formula  symmetry  system  theory  remark  result
bismuth scandium sulfide (BiSc₃S₆)  P2₁/m  (10-1)-oriented surface, outermost layer S, subsurface Sc  r2SCAN  -  height of occupied surface states above the valence-band maximum (VBM) 0.14 eV; mean of the two principal surface stresses (tension positive) 0.7 N/m
CoSi₂(111) contact to 1L-h-BN  -  -  r2SCAN+rVV10  -  ideal work of separation (unrelaxed) 0.310 J/m²; height of the monolayer above the substrate surface 3.404 angstrom; work function Φ of the contact 5.279 eV; vacuum level shift on adding the 2D layer -0.493 eV
zinc iron selenide (Zn₂₅Fe₂Se₂₇)  R3m  far pair  MACE-MPA-0 (machine-learned potential)  doubtful: the cells may differ in a second way, such as a distortion that only some of them made, so their differences needn't come from the stated change  pair association energy (negative favors association) -0.014 eV
silver copper gallium oxide (AgCuGa₂O₄)  P-6m2  electron carriers  r2SCAN + SOC  The undoped crystal's own electrons and holes change the coefficient by 10 μV/K or more up to 10¹⁸ per cm³ at 600 K and up to 10¹⁹ at 900 K, and the second set's often at heavier doping and lower temperature too. Those values hang on the gap, and on giving electrons and holes the same relaxation time. r2SCAN usually makes a gap too narrow. HSE06 gives these bands a gap of 1.64 eV  max. power factor/τ (T = 300 K) 2.9 ×10¹⁰ W/(m K² s); max. power factor/τ (T = 600 K) 7.7 ×10¹⁰ W/(m K² s); max. power factor/τ (T = 900 K) 12 ×10¹⁰ W/(m K² s)
magnesium manganese oxide (Mg₃MnO₄)  Pmmm  +1.6% biaxial strain in the (010) plane  r2SCAN  -  largest local spin magnetic moment μ_spin 4.279 Bohr magnetons; orbital moment m_orb of the most strongly magnetic element 0.002 Bohr magnetons; energy relative to the unstrained structure 4.422 meV atom⁻¹; average of the two in-plane principal stresses (tension taken as positive) 4.386 GPa
Sr6Cu2In  Immm  -  r2SCAN  -  g(EF) 0.75 per eV per atom
Sr-Ag-Ga compound SrAg₂Ga  Pnma  -  r2SCAN  -  cell volume per atom 22.6 Å³/atom
cubic GeTe(100) covered by tetragonal Bi₂OS₂(001)  -  -  r2SCAN+rVV10  -  ideal work of separation 0.35 J/m²; minimum distance across the interface d_min 3.30 angstrom